Calculated properties

NbCo4In (F-43m, #216)
functional: r²SCAN
reflectivity at 450 nm: 57 %
reflectivity at 550 nm: 55 %
reflectivity at 633 nm: 57 %
reflectivity at 650 nm: 58 %

ScZr6Rh2 (C2/m)
functional: r²SCAN
reflectivity at 450 nm: 53 %
reflectivity at 550 nm: 57 %
reflectivity at 633 nm: 59 %
reflectivity at 650 nm: 60 %

Mg2Ga5 (I4/mmm)
functional: r²SCAN
reflectivity at 450 nm: 72 %
reflectivity at 550 nm: 71 %
reflectivity at 633 nm: 66 %
reflectivity at 650 nm: 65 %

Ti4MoRh3 (I4/mmm)
functional: r²SCAN
reflectivity at 450 nm: 58 %
reflectivity at 550 nm: 60 %
reflectivity at 633 nm: 58 %
reflectivity at 650 nm: 58 %

CaMgAu2Al2 (P-3m1, #164)
functional: r²SCAN
reflectivity at 450 nm: 49 %
reflectivity at 550 nm: 57 %
reflectivity at 633 nm: 64 %
reflectivity at 650 nm: 66 %

BaCu2Al5 (Immm, #71)
functional: r²SCAN
reflectivity at 450 nm: 64 %
reflectivity at 550 nm: 63 %
reflectivity at 633 nm: 61 %
reflectivity at 650 nm: 61 %

Ag3Bi3SnSe8 (R-3m)
functional: r²SCAN+rVV10
reflectivity at 450 nm: 60 %
reflectivity at 550 nm: 55 %
reflectivity at 633 nm: 51 %
reflectivity at 650 nm: 50 %

YCuZn (P-62m, #189)
functional: r²SCAN
reflectivity at 450 nm: 55 %
reflectivity at 550 nm: 51 %
reflectivity at 633 nm: 47 %
reflectivity at 650 nm: 48 %

Ba2NiZn3Ge4 (P-4m2, #115)
functional: r²SCAN
reflectivity at 450 nm: 46 %
reflectivity at 550 nm: 53 %
reflectivity at 633 nm: 48 %
reflectivity at 650 nm: 48 %

La2YZn2Ga2 (R-3m, #166)
functional: r²SCAN
reflectivity at 450 nm: 57 %
reflectivity at 550 nm: 64 %
reflectivity at 633 nm: 66 %
reflectivity at 650 nm: 66 %

ZrPd12Al3 (P4/mmm, #123)
functional: r²SCAN
reflectivity at 450 nm: 60 %
reflectivity at 550 nm: 65 %
reflectivity at 633 nm: 62 %
reflectivity at 650 nm: 61 %

Hf2V3Cr (R-3m, #166)
functional: r²SCAN
reflectivity at 450 nm: 56 %
reflectivity at 550 nm: 62 %
reflectivity at 633 nm: 64 %
reflectivity at 650 nm: 63 %

NiSn2 (Fm-3m, #225)
functional: r²SCAN
reflectivity at 450 nm: 55 %
reflectivity at 550 nm: 68 %
reflectivity at 633 nm: 70 %
reflectivity at 650 nm: 68 %

Sr3Hg2 (P4/mbm, #127)
functional: r²SCAN
reflectivity at 450 nm: 77 %
reflectivity at 550 nm: 67 %
reflectivity at 633 nm: 71 %
reflectivity at 650 nm: 71 %

TaCoB4 (P6/mmm)
functional: r²SCAN
reflectivity at 450 nm: 47 %
reflectivity at 550 nm: 51 %
reflectivity at 633 nm: 53 %
reflectivity at 650 nm: 54 %

Y3HfP4 (Cmmm)
functional: r²SCAN
reflectivity at 450 nm: 38 %
reflectivity at 550 nm: 37 %
reflectivity at 633 nm: 33 %
reflectivity at 650 nm: 32 %

Sr2CaPd4Sb3 (P-4m2, #115)
functional: r²SCAN
reflectivity at 450 nm: 34 %
reflectivity at 550 nm: 43 %
reflectivity at 633 nm: 49 %
reflectivity at 650 nm: 49 %

Sc2IrPt (P4/mmm, #123)
functional: r²SCAN
reflectivity at 450 nm: 27 %
reflectivity at 550 nm: 51 %
reflectivity at 633 nm: 62 %
reflectivity at 650 nm: 64 %

ScZr4As5 (Immm, #71)
functional: r²SCAN
reflectivity at 450 nm: 39 %
reflectivity at 550 nm: 37 %
reflectivity at 633 nm: 35 %
reflectivity at 650 nm: 35 %

La2NiPt3Ge4 (P-4m2, #115)
functional: r²SCAN
reflectivity at 450 nm: 44 %
reflectivity at 550 nm: 43 %
reflectivity at 633 nm: 50 %
reflectivity at 650 nm: 52 %

MgRh2Ga2 (P4/mbm, #127)
functional: r²SCAN
reflectivity at 450 nm: 48 %
reflectivity at 550 nm: 53 %
reflectivity at 633 nm: 54 %
reflectivity at 650 nm: 54 %

NbPt4Be3 (P4/mmm, #123)
functional: r²SCAN
reflectivity at 450 nm: 52 %
reflectivity at 550 nm: 55 %
reflectivity at 633 nm: 58 %
reflectivity at 650 nm: 59 %

BaIn2Ge (Cmcm, #63)
functional: r²SCAN
reflectivity at 450 nm: 55 %
reflectivity at 550 nm: 57 %
reflectivity at 633 nm: 56 %
reflectivity at 650 nm: 56 %

Ca2GaAl3 (R-3m, #166)
functional: r²SCAN
reflectivity at 450 nm: 57 %
reflectivity at 550 nm: 52 %
reflectivity at 633 nm: 61 %
reflectivity at 650 nm: 62 %

Hf2SnC (R3m)
functional: r²SCAN
reflectivity at 450 nm: 49 %
reflectivity at 550 nm: 44 %
reflectivity at 633 nm: 47 %
reflectivity at 650 nm: 47 %

In3Te (Pmmn, #59)
functional: r²SCAN+rVV10
reflectivity at 450 nm: 72 %
reflectivity at 550 nm: 70 %
reflectivity at 633 nm: 69 %
reflectivity at 650 nm: 69 %

MgWPt6 (Fm-3m, #225)
functional: r²SCAN
reflectivity at 450 nm: 67 %
reflectivity at 550 nm: 64 %
reflectivity at 633 nm: 63 %
reflectivity at 650 nm: 63 %

Hf2Si (I4/mcm, #140)
functional: r²SCAN
reflectivity at 450 nm: 45 %
reflectivity at 550 nm: 48 %
reflectivity at 633 nm: 49 %
reflectivity at 650 nm: 49 %

VIr2Pt (Ama2, #40)
functional: r²SCAN
reflectivity at 450 nm: 70 %
reflectivity at 550 nm: 67 %
reflectivity at 633 nm: 64 %
reflectivity at 650 nm: 64 %

CaRh6Se8 (R-3, #148)
functional: r²SCAN
reflectivity at 450 nm: 44 %
reflectivity at 550 nm: 47 %
reflectivity at 633 nm: 50 %
reflectivity at 650 nm: 50 %

MgIn4Ga (C2/m)
functional: r²SCAN
reflectivity at 450 nm: 90 %
reflectivity at 550 nm: 89 %
reflectivity at 633 nm: 90 %
reflectivity at 650 nm: 90 %

Y2Rh4ZnGa3 (P-4m2)
functional: r²SCAN
reflectivity at 450 nm: 58 %
reflectivity at 550 nm: 55 %
reflectivity at 633 nm: 56 %
reflectivity at 650 nm: 57 %